Computed values

1. Zr2VSi2 in P4/mbm, tetragonal: DFT-PBEsol conventional cell volume 165.7 Å³, number of formula units Z 2
2. SrYAuS3 in Cmcm, orthorhombic: DFT-HSE06 conventional cell volume 548.4 Å³, number of atoms in the cell 24